Computed values

Calculations on ScCo2Sb in Fm-3m with r²SCAN yield an imaginary dielectric function ε2 (interband only) at 3 eV of 17 and an imaginary dielectric function ε2 (interband only) at 5 eV of 8.9.
With r²SCAN, we obtain for CoSi2/Ga2AsSb(110) a specific interfacial energy of 1.29 J m⁻².
With r2SCAN with HSE06 band edges, we obtain for F vacancy in AuOF in R-3 a (+/0) CTL above the VBM of 1.44 eV, a (+/0) CTL below the CBM of 1.79 eV, a (0/−) CTL above the VBM of 2.71 eV and a (0/−) CTL below the CBM of 0.52 eV.
With r²SCAN, we obtain for Cu4SnP10 in R3m a root-mean-square displacement of Cu along one axis at 298 K of 0.113 Å, a root-mean-square displacement of Sn along one axis at 298 K of 0.101 Å and a root-mean-square displacement of P along one axis at 298 K of 0.079 Å.
Calculations on SrZn2P2 in P-3m1 with r²SCAN yield a nearest-neighbour Zn–P distance of 2.45 Å and a nearest-neighbour Sr–P distance of 3.06 Å.
With HSE, we obtain for CuAsO4 in C2/m a calculated monolayer bandgap Eg of 2.46 eV.
Calculations on the (100) surface of Co2WSi2 in I4/mmm (5.3 Å film) with HSE yield an electronic DOS in a window of about ±0.2 eV centered on the Fermi energy of 0.415 states/eV per atom.
Calculations on Pb2Sn3HgSe6 in Cm (at the lattice parameters of Pb2Sn3HgS6) with GGA-PBEsol yield a lowest zone-center optical phonon frequency (negative if imaginary) of 23.17 cm-1.